First-principles data

With r2SCAN meta-GGA, we obtain for wurtzite LaN a calculated least direct gap of 1.75 eV.